Computed values

crystal, space group, case, method, result
BaAu2GeS4, I222, at 300 K, r2SCAN+rVV10, median speed (heat carriers along the worst direction) 0.96 km/s; median lifetime (heat carriers along the worst direction) 15 ps
Pt3BiO8, P63mc, absolute temperature 600 K, r2SCAN, median speed (heat carriers along the best direction) 2.0 km/s; median lifetime (heat carriers along the best direction) 15 ps
InSbS, C2/m, absolute temperature 300 K, r2SCAN+rVV10, median speed (heat carriers along the best direction) 1.4 km/s; median lifetime (heat carriers along the best direction) 24 ps
TmCsSiS4, P212121, absolute temperature 600 K, r2SCAN+rVV10, median speed (heat carriers along the best direction) 1.2 km/s; median lifetime (heat carriers along the best direction) 3.2 ps
NaHoS2, R-3m, at 300 K, r2SCAN, median speed (heat carriers along the worst direction) 1.9 km/s; median lifetime (heat carriers along the worst direction) 29 ps
gamma-BaP2O6, -, absolute temperature 600 K, r2SCAN, median speed (heat carriers) 1.8 km/s
Sr3Si2B6O16, P-1, absolute temperature 300 K, r2SCAN, median speed (heat carriers along the best direction) 2.8 km/s; median lifetime (heat carriers along the best direction) 9.0 ps
ScInS3, Cmc21, at 600 K, r2SCAN+rVV10, median speed (heat carriers along the worst direction) 1.7 km/s; median lifetime (heat carriers along the worst direction) 33 ps